Computed values

- Si1 Ta1 Zr1 in Fmmm: GGA-PBEsol (remark: doubtful: it relaxed to a cell whose proportions differ from the given one's by over 8%) mean atomic volume 17.1 Å³/atom
- Au6 Sc1 Y2 in C2/m: r²SCAN yttrium 4d occupation number per atom 2.3, occupied Y 4d band center relative to the Fermi level -2.93 eV, scandium 3d occupation number per atom 1.8, occupied Sc 3d band center relative to the Fermi level -2.58 eV, gold 5d occupation number per atom 9.6, occupied Au 5d band center relative to the Fermi level -4.78 eV
- monolayer GeSe on Ru(11-20): r2SCAN+rVV10 with HSE06 band edges (remark: the sheet didn't stay whole; this method failed a lab check: a barrier's change between two contacts, against spectra) n-type SBH 0.873 eV, p-type SBH 0.997 eV
- bilayer with In2Se3-tet on top of WSi₂N₄: r2SCAN+rVV10 interlayer binding energy 16.1 meV Å⁻², interlayer distance 3.36 Å, interfacial dipole 0.114 eV